DFT results

Q: What does r2SCAN+U give for Cr(BF4)2 in C2/c, no. 15 (at T = 300 K)?
A: The lattice thermal conductivity κ_L in the a direction is 0.92 W/(m·K) and the κ_L along b is 0.58 W/(m·K).

Q: What does DFT (r2SCAN) give for BaB2S4 in Cc, no. 9 (at T = 300 K)?
A: The lattice thermal conductivity κ_L is 1.5 W/(m·K), the monoisotopic lattice thermal conductivity is 1.5 W/(m·K), the κ_lat (grain size 100 nm) is 1.1 W/(m·K), the thermal diffusivity due to phonons is 1.0 mm²/s, the constant-volume heat capacity is 1.47 MJ/(m³ K) and the heat-capacity-weighted anharmonic linewidth-to-frequency ratio in percent is 2.5.

Task: estimate the DFT (r2SCAN) result for GdBi2AuO6 in P2/m (at 300 K).
Answer: lattice thermal conductivity κ_L in the a direction 4.8 W/(m·K), κ_L along b 5.6 W/(m·K) and lattice thermal conductivity along [001] 5.8 W/(m·K)

Task: estimate the DFT (r2SCAN) result for TlAs2O6 in P-31m, no. 162 (at T = 600 K).
Answer: lattice thermal conductivity κ_L 3.0 W/(m·K), monoisotopic lattice thermal conductivity 3.0 W/(m·K), κ_lat (grain size 100 nm) 2.8 W/(m·K), thermal diffusivity due to phonons 1.0 mm²/s, constant-volume heat capacity 2.95 MJ/(m³ K) and heat-capacity-weighted anharmonic linewidth-to-frequency ratio in percent 3.1

Task: estimate the DFT (r2SCAN) result for Mg3ZnO4 in R-3m, no. 166 (at T = 600 K).
Answer: lattice thermal conductivity κ_L 6.5 W/(m·K), monoisotopic lattice thermal conductivity 6.6 W/(m·K), κ_lat (grain size 100 nm) 5.5 W/(m·K), thermal diffusivity due to phonons 1.6 mm²/s, constant-volume heat capacity 4.10 MJ/(m³ K) and heat-capacity-weighted anharmonic linewidth-to-frequency ratio in percent 3.9

Q: What does DFT (r2SCAN) give for BeAs2 in C2/c, no. 15 (at T = 300 K)?
A: The lattice thermal conductivity κ_L is 45 W/(m·K), the monoisotopic lattice thermal conductivity is 45 W/(m·K), the κ_lat (grain size 100 nm) is 13 W/(m·K), the thermal diffusivity due to phonons is 25 mm²/s, the constant-volume heat capacity is 1.81 MJ/(m³ K) and the heat-capacity-weighted anharmonic linewidth-to-frequency ratio in percent is 0.27.

Task: estimate the r2SCAN+rVV10 result for delta-GaSe in P63mc, no. 186 (at T = 600 K).
Answer: lattice thermal conductivity κ_L 7.7 W/(m·K), monoisotopic lattice thermal conductivity 7.8 W/(m·K), κ_lat (grain size 100 nm) 4.7 W/(m·K), thermal diffusivity due to phonons 4.6 mm²/s, constant-volume heat capacity 1.66 MJ/(m³ K) and heat-capacity-weighted anharmonic linewidth-to-frequency ratio in percent 1.8

Q: What does r2SCAN+U give for MgCoGe2O6 in P-1, no. 2 (at T = 600 K)?
A: The lattice thermal conductivity κ_L is 5.4 W/(m·K), the monoisotopic lattice thermal conductivity is 5.4 W/(m·K), the κ_lat (grain size 100 nm) is 4.0 W/(m·K), the thermal diffusivity due to phonons is 1.6 mm²/s, the constant-volume heat capacity is 3.43 MJ/(m³ K) and the heat-capacity-weighted anharmonic linewidth-to-frequency ratio in percent is 3.1.

Q: What does DFT (r2SCAN) give for LaB2O4Cl in P-1, no. 2 (at T = 600 K)?
A: The lattice thermal conductivity κ_L is 2.6 W/(m·K), the monoisotopic lattice thermal conductivity is 2.7 W/(m·K), the κ_lat (grain size 100 nm) is 2.5 W/(m·K), the thermal diffusivity due to phonons is 1.0 mm²/s, the constant-volume heat capacity is 2.56 MJ/(m³ K) and the heat-capacity-weighted anharmonic linewidth-to-frequency ratio in percent is 5.4.

Task: estimate the r2SCAN+rVV10 result for K2B2Se7 in C2/c (at 300 K).
Answer: lattice thermal conductivity κ_L 0.91 W/(m·K), monoisotopic lattice thermal conductivity 0.93 W/(m·K), κ_lat (grain size 100 nm) 0.73 W/(m·K), thermal diffusivity due to phonons 0.65 mm²/s, constant-volume heat capacity 1.41 MJ/(m³ K) and heat-capacity-weighted anharmonic linewidth-to-frequency ratio in percent 2.6

Task: estimate the DFT (r2SCAN) result for Sr2BiAlS5 in Cmc21, no. 36 (at T = 300 K).
Answer: lattice thermal conductivity κ_L in the a direction 2.5 W/(m·K), κ_L along b 0.90 W/(m·K) and lattice thermal conductivity along [001] 0.94 W/(m·K)

Q: What does DFT (r2SCAN) give for Ba2TiSnO6 in Fm-3m, no. 225 (at T = 300 K)?
A: The lattice thermal conductivity κ_L is 8.2 W/(m·K), the monoisotopic lattice thermal conductivity is 8.3 W/(m·K), the κ_lat (grain size 100 nm) is 5.4 W/(m·K), the thermal diffusivity due to phonons is 3.2 mm²/s, the constant-volume heat capacity is 2.53 MJ/(m³ K) and the heat-capacity-weighted anharmonic linewidth-to-frequency ratio in percent is 2.1.